tetragonal La$_{4}$GeTe$_{3}$ (I4/mmm, tetragonal) | r2SCAN+rVV10 | conventional cell volume 529.3 Å³ | number of atoms in the cell 16
monoclinic NaTiOF$_{3}$ (P2$_{1}$/c, monoclinic) | HSEsol | conventional cell volume (24 atoms) 305.0 Å³ | volume per atom 12.71 Å³